Computed values

According to r2SCAN, orthorhombic SnSbO4 (Cmmm) has a cell volume V of 306.2 Å³ and a number of atoms in the cell of 24.
At the r2SCAN level, trigonal Zr13Hg6N8 (P-3m1) shows a cell volume V (27 atoms) of 439.8 Å³.
According to PET-OMAD-S (machine-learned potential), Ba2TiMoO6 (P4/mmm) has a cell volume V of 127.6 Å³ and a number of formula units Z of 1.
At the r2SCAN level, monoclinic ordered In0.25Al0.25Ga0.5P0.25Sb0.75 (Cm) shows a cell volume V of 449.2 Å³, a number of atoms in the cell of 16 and a volume per atom of 28.08 Å³.